First-principles data

Y3RuAl3Sn2 (P-62m) / PET-MAD-S 1.6 (machine-learned potential) / unit-cell volume (9 atoms): 197.9 Å³
Ga2Bi2V2O9 (Pbam) / PBE+U / conventional cell volume: 423.0 Å³ / number of atoms in the cell: 30
TiSn3Sb5 (P4/m) / r²SCAN+rVV10 / unit cell volume (Z = 8): 1920 Å³ / volume per atom: 26.66 Å³
SnInAu6 (Cmmm) / LDA / cell volume (Z = 2): 288.2 Å³
RhMg2As (F-43m) / PBEsol / unit-cell volume (16 atoms): 254.9 Å³
AuNa2 (I4/mcm) / r²SCAN+rVV10 / volume of the unit cell (Z = 4): 293.6 Å³
Au2Y2Sr2Se3S3 (Pm) / SOGGA11 / unit-cell volume: 309.7 Å³ / number of formula units Z: 1 / volume per atom: 25.81 Å³
dhcp Au / PET-OMat-S (machine-learned potential) / unit cell volume (4 atoms): 71.84 Å³ / volume per atom: 17.96 Å³
β-SnSe / r²SCAN+rVV10 / volume of the conventional unit cell: 211.0 Å³ / number of formula units Z: 4
Ca2ErCu3 (Amm2) / r2SCAN / volume of the conventional unit cell: 278.0 Å³ / number of atoms in the cell: 12
HfTi3Bi2P2 (P3m1) / r2SCAN / volume of the conventional unit cell: 155.3 Å³ / number of formula units Z: 1
InGaSe2 (Pmm2) / vdW-DF2 / conventional cell volume (16 atoms): 497.6 Å³
HgSi2O5 (P2_1/c) / r²SCAN0 / cell volume: 503.7 Å³ / number of atoms in the cell: 32 / volume per atom: 15.74 Å³
Pt3Ti (I4/mmm) / PBE / unit cell volume: 246.4 Å³ / number of formula units Z: 4 / volume per atom: 15.40 Å³
NiRhIrZr (Pmmm) / mBEEF / cell volume: 57.15 Å³ / number of formula units Z: 1
SnZrBa2O6 (P4/mmm) / rigid-ion Morse (force field) / unit cell volume (Z = 1): 144.3 Å³